Computed values

| crystal | space group | case | theory | result |
|---|---|---|---|---|
| PbGe | P3m1 | on the lattice of SnGe | PBEsol | mean distance to the nearest neighbour 2.585 Å; mean distance from the Pb site to its 4 nearest neighbours 2.678 Å |
| GaAs (gallium(III) arsenide) | #186 | at the lattice parameters of InAs | r2SCAN | mean distance to the nearest neighbour 2.641 Å; mean distance from the Ga site to its 4 nearest neighbours 2.646 Å |
| (11-20)-oriented SrMgZn2Si2 surface | #164 | film 6.3 angstroms in thickness | r2SCAN | mean distance to the nearest neighbour 2.641 Å; distance between the film's outermost nuclei 4.500 Å; shortest distance between two atoms 2.460 Å |
| (1 1 0)-oriented KHgTlTe surface | #216 | film 8.5 angstroms in thickness | HSE06 | mean distance to the nearest neighbour 3.432 Å; distance between the film's outermost nuclei 7.330 Å; shortest distance between two atoms 3.377 Å |